First-principles data

1. (C4H8O2)(Br2)2 [C2/m]: r2SCAN+D4 magnetic moment 0.00 μB/formula unit